{"compound": "Ca2Mg3Au9", "space_group": "C222", "method": "DFT-r2SCAN", "C_abs/V of a small sphere in water (400–700 nm) [μm²/μm³]": 23, "C_abs/V of a small sphere in water (700–1350 nm) [μm²/μm³]": 4.3}
{"compound": "Sr₂Rh₇P₆", "space_group": "#113", "method": "DFT-r2SCAN", "C_abs/V of a small sphere in water (400–700 nm) [μm²/μm³]": 15, "C_abs/V of a small sphere in water (700–1350 nm) [μm²/μm³]": 4.7}
{"compound": "Y₅MgPd₆", "space_group": "#71", "method": "DFT-r2SCAN", "C_abs/V of a small sphere in water (400–700 nm) [μm²/μm³]": 34, "C_abs/V of a small sphere in water (700–1350 nm) [μm²/μm³]": 5.3}
{"compound": "La₂Zn₂Sn", "space_group": "#65", "method": "DFT-r2SCAN", "C_abs/V of a small sphere in water (400–700 nm) [μm²/μm³]": 17, "C_abs/V of a small sphere in water (700–1350 nm) [μm²/μm³]": 6.2}